r2SCAN+U predicts that orthorhombic MgGaMoO$_{4}$ [Imma] has an electron DOS mass m$_{de}$ of 0.46 m0, a conduction-band effective DOS at 300 K of 7.8e+18 cm⁻³, an energy difference from the first conduction band to the next with the same spin of 0.94 eV, a valence-band hole effective mass of 5.2 m0, a density-of-states mass m$_{d}$* for holes of 7.7 m0 and an effective density of states in the valence band at 300 K of 5.3e+20 cm⁻³. DSH gives triclinic C$_{6}$H$_{16}$O$_{14}$ [P-1] (P = 4 GPa) a calculated smallest direct gap of 9.789 eV. WC predicts that monoclinic Pb$_{4}$Be$_{2}$S$_{3}$Se$_{3}$ [C2/m] has a reciprocal of the direction-averaged inverse hole effective mass of 0.375 m0. r2SCAN+U gives triclinic Y$_{2}$V$_{2}$O$_{7}$ [P-1] (300 K) an intragranular κ$_{lat}$ along the a axis (grain size 100 nm) of 4.1 W/m-K, a lattice thermal conductivity along the b axis within a single 100 nm grain of 4.1 W/m-K and a phonon thermal conductivity in the c direction inside one 100 nm grain of 4.3 W/m-K.